formula  space group  case  functional  remark  result
Co$_5$SiP$_2$  P$\bar{4}$m2  -  r2SCAN+rVV10  -  net spin moment 0.00 μB per atom
La2Cu4Al3Sn  P-4m2  -  r2SCAN  -  average volume per atom 19.4 Å³ per atom
manganese antimonide (10$\bar{1}$0) on a sodium bromide (110) substrate  -  -  r2SCAN+rVV10  this method failed a lab check: work of separation  separation work 0.475 J/m2
CdSeO$_3$  Pnma  -  r2SCAN  -  C$_{44}$ 52.5 GPa; C$_{55}$ 34.2 GPa; C$_{66}$ 23.3 GPa
Ag$_3$Pd$_{12}$Rh  P4/mmm  -  r2SCAN  -  Rh 4d PDOS at E$_F$ (states/eV/Rh atom) 1.59; Pd 4d PDOS at E$_F$ (states/eV/Pd atom) 1.04; Ag 4d PDOS at E$_F$ (states/eV/Ag atom) 0.086
SrGeTe3  P21/c  -  r2SCAN+rVV10  -  mean Bader charge on strontium atoms 1.48 e; mean Bader charge on germanium atoms 0.43 e; mean Bader charge on tellurium atoms -0.64 e
SrLaMnSbO6  Pc  -  HSE06, on the structure from r2SCAN+U  -  high-frequency dielectric constant (HSE06) 4.02
CsSbSe$_2$(011) surface  P2$_1$/c  -  r2SCAN+rVV10  -  γ$_{surf}$ 0.25 J/m2
antifluorite Sr$_2$Si  -  -  r2SCAN  -  unit cell dimension a 7.631 Å; ρ$_{calc}$ 3.040 g/cc; mean nearest-neighbour (NN) spacing 3.304 Å; mean bond length at the Sr site for 4-fold coordination 3.304 Å
Pt$_2$TlS$_3$  P$\bar{3}$m1  -  r2SCAN  -  highest phonon frequency ω$_{max}$ 364 1/cm; phonon band center 197 1/cm; Debye temperature from the first moment of the phonon density of states 378 K; largest gap in the phonon spectrum 82 1/cm; phonon zero-point energy E$_{ZP}$ 36.7 meV per atom; isochoric specific heat capacity (298 K) 0.196 kJ/(kg K)
Au$_3$Mg$_4$Ge  P4/mmm  -  r2SCAN  -  interband contribution to ε$_2$ at 0.5 eV 82; interband contribution to ε$_2$ at 0.75 eV 64; interband contribution to ε$_2$ at 1 eV 33; interband contribution to ε$_2$ at 1.25 eV 29; interband contribution to ε$_2$ at 1.5 eV 21; interband contribution to ε$_2$ at 2 eV 9.1
Mo$_2$Hf$_2$C$_3$  I4/mmm  -  HSE06  doubtful: it includes the strain energy of another functional's geometry  enthalpy of formation -0.49 eV per atom
Na3Sr3Sb2P  P-62m  -  r2SCAN+rVV10  -  electric field gradient V$_{zz}$ at Na 0.45 ×10²¹ V/m²; η$_Q$(Na) 0.78; unsigned quadrupole coupling constant (QCC) of Na 1.13 MHz; highest Na NQR frequency 0.617 MHz; electric field gradient V$_{zz}$ at Sr 3.66 ×10²¹ V/m²; η$_Q$(Sr) 0.19
Al$_4$Ga$_4$Fe$_4$Sc  I4/mmm  -  r2SCAN  -  log-log slope of magnetic moment versus volume 1.89; bulk modulus under hydrostatic loading 106 GPa
In3Te2Se2  C2/m  -  r2SCAN+rVV10  -  ρλ figure of merit along the worst transport axis 60.0 ×10⁻¹⁶ Ω m²
aluminum(110)/actinium oxide (01$\bar{1}$1) contact  -  -  r2SCAN+rVV10 with HSE06 band edges  this method failed a lab check: a barrier's change between two metals on one substrate  Schottky barrier height for electrons 1.48 eV; Schottky barrier height for holes 3.41 eV
ZnCuTe$_2$(103) surface  I$\bar{4}$2d  -  r2SCAN+rVV10  -  γ$_{surf}$ 0.53 J/m2
WHf$_3$  Immm  -  TPSS  doubtful: it includes the strain energy of another functional's geometry  enthalpy of formation 0.09 eV per atom
YLiKF$_5$(010) surface  P2$_1$/c  top layer Li, then F, F, K, F, F and F  r2SCAN  -  energy of filled surface states above the top of the valence band 0.15 eV; mean tensile surface stress (τ$_{11}$ + τ$_{22}$)/2 -0.3 N/m
Cd$_5$Rb$_2$As$_4$  Cmcm  -  r2SCAN+rVV10  -  bulk elastic modulus 43 GPa
RbBe(BF4)F2  Pm  (111) surface  r2SCAN  -  γ$_{surf}$ 0.25 J/m2
C$_{14}$H$_{15}$ClN$_2$OPd  P$\bar{1}$  -  r2SCAN+SOC  -  spin-splitting energy ΔE (VB) 0.00 meV; valence-band spin-splitting coefficient α 0.00 eV Å; spin-orbit-induced spin splitting in the conduction band 0.00 meV; spin-splitting parameter α of the conduction band 0.00 eV Å
InSrAs  Pnma  -  r2SCAN+rVV10  -  Sr 4d PDOS at E$_F$ (states/eV/Sr atom) 0.093; In 5s PDOS at E$_F$ (states/eV/In atom) 0.030; In 5p PDOS at E$_F$ (states/eV/In atom) 0.15; As 4s PDOS at E$_F$ (states/eV/As atom) 0.026; As 4p PDOS at E$_F$ (states/eV/As atom) 0.074
LiAuCm$_4$O$_8$  Cmmm  -  r2SCAN shifted to the HSE06 gap  -  n(0) 2.18; optical permittivity ε$_{opt}$ 4.75; refractive index at 589 nm 2.23; long-wavelength birefringence 0.145; Δn at 589 nm 0.164; Abbe number V$_d$ 29